DFT results

r2SCAN+rVV10 gives CaPdF6(01-12) (R-3) with a PdHg(101) (P4/mmm) overlayer (remark: this method failed a lab check: work of separation) a work of separation of 1.10 J m⁻².
r2SCAN with HSE06 band edges gives Al vacancy in La4Al2O9 (P21/c) (site 4e at 0.15 0.19 0.62) an acceptor ionization energy (1-/0) of 2.01 eV, an acceptor level (1-/0) below E_c of 3.71 eV, a transition level (3-/1-) above E_v of 2.32 eV and a transition level (3-/1-) below E_c of 3.40 eV.
r2SCAN+rVV10 gives the ordered Mg0.5Cd0.5Te(010) surface (Cm, no. 8) (MgCdTe2 termination above MgCdTe2, from the bulk band edges) an E_vac − E_VBM of 5.8 eV.
hybrid DFT (HSE06) gives AlSi4C4N (Cmc2_1, no. 36) a theoretical band gap of 3.4 eV.